Task: estimate the vdW-DF3-opt2 result for TiB2 (I41/amd, #141).
Answer: formation energy -1.08 eV per atom
Measurements on TiB2 (AlB2 type, P6/mmm) find a formation enthalpy of -323.84 kJ/mol, or -1.1188 eV/atom (298 K).

Q: What does r²SCAN+rVV10 give for Ta(110) on PbF2(111) (fluorite structure) (remark: the interface didn't stay intact; this method failed its lab check)?
A: The work of separation is 1.62 J/m², the work of adhesion (at most twice the metal's surface energy) is 1.62 J/m² and the contact angle is 116 degrees.

Q: What does MACE-MPA-0 (machine-learned potential) give for AlB5N6(100) surface (C2, #5) (7.9 Å thick film)?
A: The surface energy is 2.07 J/m².

Q: What does r2SCAN meta-GGA give for ZrPdCuAl (P63mc)?
A: The mean Bader charge (Zr) is 1.68 e, the mean Bader charge (Pd) is -2.03 e, the mean Bader charge (Cu) is -1.06 e and the mean Bader charge (Al) is 1.41 e.

Task: estimate the r2SCAN meta-GGA result for Mn3Co4Ga (R-3m).
Answer: formation energy -0.18 eV per atom

Task: estimate the HSE06 hybrid DFT result for beta-CsSnI3(100) surface (I termination above CsSnI, from the bulk band edges).
Answer: surface electron affinity 3.93 eV

Task: estimate the r²SCAN+rVV10 result for Ba3Ca3As2P4 (P-62m).
Answer: energy above hull 35 meV/atom, cohesive energy 4.06 eV/atom and density 3.82 g/cm³

Task: estimate the HSE06 hybrid DFT result for Hf2V3Rh (R-3m, #166) ((0001) in-plane biaxial strain of -0.5%).
Answer: volume 15.9 Å³ per atom

Q: What does r2SCAN meta-GGA give for stannite-type CuZn2InS4?
A: The electronic permittivity by r2SCAN is 6.57.

Q: What does r²SCAN+U give for BiVO3F (P21/c)?
A: The energy above hull is 3 meV/atom, the density is 6.56 g/cm³ and the formation energy with spin-orbit coupling is -2.166 eV/atom.

Q: What does DFT (PBEsol) give for chalcopyrite CuAlSe2 (I-42d) (-2% biaxial strain in the (100) plane) (remark: doubtful)?
A: The mean electronic relative permittivity is 8.316 and the long-wavelength refractive index (mean over directions) is 2.884.
As measured, unstrained CuAlSe2 (I-42d) has an electronic permittivity of 6.3 (298 K, from refractive index squared). As measured, unstrained CuAlSe2 (chalcopyrite, I-42d) has a refractive index of 2.6.

Task: estimate the r²SCAN+rVV10 result for La-Ta-O glass (cation ratio La:Ta = 60:40) (remark: a learned potential made the glass; this method failed its lab check; its conductivities tend to be low).
Answer: Allen-Feldman thermal conductivity (100 K) 0.381 W/(m K), Allen-Feldman thermal conductivity (150 K) 0.496 W/(m K), Allen-Feldman thermal conductivity (200 K) 0.577 W/(m K), Allen-Feldman thermal conductivity (250 K) 0.634 W/(m K), Allen-Feldman thermal conductivity (400 K) 0.723 W/(m K) and Allen-Feldman thermal conductivity (500 K) 0.750 W/(m K)